Simulation summary

According to DFT (PBEsol), W3TiTa2 [Cmmm] has a cell volume of 194.7 Å³ and a number of atoms in the cell of 12.